YPdZnIn (space group F$\bar{4}$3m)
functional: r²SCAN
electrons per atom (filled shells, In 5s): 1.2
band centre from the Fermi level (filled shells, In 5s): -6.09 eV
electrons per atom (filled shells, In 5p): 2.7
band centre from the Fermi level (filled shells, In 5p): -2.64 eV

CaAgSeF (space group P4/nmm)
functional: r²SCAN
electrons per atom (filled shells, Ag 4d): 9.9
band centre from the valence band top (filled shells, Ag 4d): -3.71 eV
electrons per atom (filled shells, Se 4p): 5.1
band centre from the valence band top (filled shells, Se 4p): -2.18 eV
electrons per atom (filled shells, F 2p): 5.8
band centre from the valence band top (filled shells, F 2p): -5.68 eV